Formula & Symmetry & Functional & Result \\
\hline
VPd2Pt8 & C2/m & r2SCAN & average Bader volume per V atom 8.7 Å3; average Bader volume per Pd atom 14.0 Å3; average Bader volume per Pt atom 16.0 Å3 \\
Ac2Br2Si & P-3m1 & r²SCAN+rVV10 & average Bader volume per Ac atom 27.9 Å3; average Bader volume per Si atom 41.2 Å3; average Bader volume per Br atom 40.8 Å3 \\
B2 CoSi & - & r2SCAN & average Bader volume per Co atom 10.8 Å3; average Bader volume per Si atom 10.3 Å3 \\
Hf3P3Pd4 & Pnma & r2SCAN & average Bader volume per Hf atom 13.2 Å3; average Bader volume per Pd atom 16.5 Å3; average Bader volume per P atom 16.6 Å3 \\